DFT results

1. W3CrO12 (space group Cm): r2SCAN cell volume 439.1 Å³, number of formula units Z 2